Calculated properties

DFT (PBEsol) gives BeNa₂GeS₄ (space group I4̄) a volume of the unit cell of 325.8 Å³, a number of formula units Z of 2 and a volume per atom of 20.36 Å³.

HISS predicts that LaWN₂ (space group C2/m) has a volume of the unit cell of 113.4 Å³, a number of formula units Z of 2 and a volume per atom of 14.17 Å³.

CHGNet 0.3.0 (machine-learned potential) predicts that IrSi (space group P2₁3) has a volume of the unit cell of 108.7 Å³ and a number of formula units Z of 4.

PBE+U gives Sr₂BiNiO₅ (space group Ima2) a volume of the unit cell (Z = 4) of 580.7 Å³.

DFT (PBEsol) predicts that KSi₂P₃ (space group C2/c) has a volume of the unit cell (Z = 16) of 2133 Å³ and a volume per atom of 22.22 Å³.

GFN1-xTB (tight binding) gives Al₆NP₅ (space group C222) a volume of the unit cell of 476.8 Å³ and a number of formula units Z of 2.

r²SCAN+U predicts that Be₂Fe(PO₄)₂ (space group C2) has a volume of the unit cell of 273.0 Å³ and a number of atoms in the cell of 26.

r2SCAN meta-GGA gives HfZr₃Al₁₂ (space group Amm2) a volume of the unit cell of 547.4 Å³, a number of atoms in the cell of 32 and a volume per atom of 17.11 Å³.

r2SCAN meta-GGA predicts that Zr₃IrRh₂Zn₃ (space group P6̄2m) has a volume of the unit cell (Z = 1) of 150.6 Å³.

r2SCAN meta-GGA gives MnGe (space group P63/mmc) a volume of the unit cell (4 atoms) of 65.16 Å³ and a volume per atom of 16.29 Å³.

RPBE gives PbCl2 (space group Fm-3m) a volume of the unit cell (12 atoms) of 372.5 Å³ and a volume per atom of 31.04 Å³.

vdW-DF3-opt1 predicts that Ba₂AuSb (space group Amm2) has a volume of the unit cell of 283.8 Å³ and a number of atoms in the cell of 8.

PBEsol+SOC predicts that TaCu₃ (space group Fm3̄m) has a volume of the unit cell of 205.8 Å³ and a number of atoms in the cell of 16.

DFT (PBE) predicts that LuOs₃B₂ (space group P6/mmm) has a volume of the unit cell of 80.08 Å³ and a number of formula units Z of 1.

r²SCAN+U predicts that CrV₅(PO₄)₆ (space group P1) has a volume of the unit cell of 425.5 Å³ and a number of atoms in the cell of 36.

DFT (PBEsol) predicts that Hg2Zn6SeSTe6 (space group Cm) has a volume of the unit cell (32 atoms) of 886.1 Å³.

r2SCAN meta-GGA predicts that Sr₄RuPd (space group C2/c) has a volume of the unit cell (24 atoms) of 793.4 Å³.

SevenNet-l3i5 (machine-learned potential) gives LuCuO₂ (space group P6₃/mmc) a volume of the unit cell (Z = 2) of 116.2 Å³ and a volume per atom of 14.53 Å³.

PBE+D3 predicts that AgGaTe₂ (space group I4̄2d) has a volume of the unit cell (Z = 4) of 497.2 Å³.

DFT (PBE) predicts that NbCl4 (space group Immm) has a volume of the unit cell of 632.8 Å³ and a number of formula units Z of 4.

rVV10 gives CdI₂ (space group R3̄m) a volume of the unit cell (hexagonal axes) of 658.3 Å³ and a number of atoms in the cell of 18.

PET-OMat-S (machine-learned potential) predicts that Ti₃MoRu₂ (space group P4/mmm) has a volume of the unit cell of 90.09 Å³, a number of formula units Z of 1 and a volume per atom of 15.02 Å³.

r²SCANh predicts that Cs₂HfO₃ (space group Cmcm) has a volume of the unit cell of 514.3 Å³, a number of atoms in the cell of 24 and a volume per atom of 21.43 Å³.

r2SCAN meta-GGA gives BeB₄ON₄ (space group R3m) a volume of the unit cell (hexagonal axes, Z = 3) of 181.8 Å³.

r2SCAN meta-GGA gives Mg₃Ni₂Sn (space group Fd3̄m) a volume of the unit cell (Z = 16) of 1626 Å³ and a volume per atom of 16.94 Å³.

r2SCAN meta-GGA predicts that La₂MgS₃ (space group P3̄m1) has a volume of the unit cell of 138.3 Å³, a number of atoms in the cell of 6 and a volume per atom of 23.05 Å³.

rVV10 gives Ge₄Sb₂Te₅Se (space group Pm) a volume of the unit cell of 371.1 Å³ and a number of atoms in the cell of 12.

DFT-LDA predicts that SnGe (space group P6₃/mmc) (remark: doubtful: it relaxed to a cell whose proportions differ from the given one's by over 8%) has a volume of the unit cell (4 atoms) of 91.00 Å³.

r2SCAN meta-GGA predicts that ZnSiO₃ (space group Pm3̄m) has a volume of the unit cell of 42.85 Å³ and a number of formula units Z of 1.

DFT (PBEsol) gives Ca₂Ag₅AuGa₄ (space group Immm) a volume of the unit cell of 455.4 Å³ and a number of atoms in the cell of 24.

r2SCAN meta-GGA predicts that NaAuC₂ (space group P6̄m2) has a volume of the unit cell (Z = 1) of 86.03 Å³.

MEAM (force field) predicts that FeCo₄Ni₂ (space group Cm) has a volume of the unit cell of 156.2 Å³, a number of atoms in the cell of 14 and a volume per atom of 11.15 Å³.